pyrite-type ruthenium dioxide, Br incorporated on the O sublattice, site fraction 1/16 | WC (remark: doubtful: it includes the strain energy of another functional's geometry) | substitutional energy 4.72 eV
L12 Ni₃Sn (Pm-3m, #221), Ge incorporated on the Sn sublattice, site fraction 1/8 | PBEsol | substitutional energy -0.27 eV
rhombohedral La₂Rh₃Ni (R-3m, #166), Co incorporated on the Rh sublattice, site fraction 1/12 | HSE06 | substitutional energy 2.00 eV
orthorhombic Ba₃Ga₂Ge₂ (Immm, #71), Sn incorporated on the Ga sublattice, site fraction 1/10 | MACE-MPA-0 (machine-learned potential) | substitutional energy -0.05 eV